First-principles data

Ru2CoNi2Al3 (space group R3m) was studied in PBEsol+DMFT, where its electronic specific-heat coefficient γ equals 93.04 mJ/(mol K²). A (10-10)-oriented surface of hexagonal Hf5MoN6 (space group P-62m) (4.6 Å thick layer) was studied in PBEsol+DMFT, where its electronic specific-heat coefficient γ equals 20.48 mJ/(mol K²). orthorhombic Re13Fe3 (space group Amm2) (fixed Mn13Fe3 cell) was studied in PBEsol+DMFT, where its electronic specific-heat coefficient γ equals 28.77 mJ/(mol K²). trigonal NbW2S2Se4 (space group P3m1) was studied in PBEsol+DMFT, where its electronic specific-heat coefficient γ equals 7.785 mJ/(mol K²). Within PBEsol+DMFT, MoAlB4 (space group P6/mmm) is found to have an electronic specific-heat coefficient γ of 5.892 mJ/(mol K²). Within PBEsol+DMFT, Co2IrNi3Ga2 (space group P-4m2) (+0.75% biaxial strain in the (001) plane) is found to have an electronic specific-heat coefficient γ of 99.68 mJ/(mol K²). Within PBEsol+DMFT, orthorhombic Pt5Ni (space group Amm2) is found to have an electronic specific-heat coefficient γ of 32.652 mJ/(mol K²). Within PBEsol+DMFT, hexagonal ZrCo6P4 (space group P-6m2) (+2.4% biaxial strain parallel to (10-10), zero out-of-plane strain) is found to have an electronic specific-heat coefficient γ of 27.97 mJ/(mol K²).